* Sr3ErRhO6 in R-3c, No. 167: DFT-r2SCAN nearest neighbours (Rh–O) 2.08 Å, nearest neighbours (Er–O) 2.25 Å, nearest neighbours (Sr–O) 2.51 Å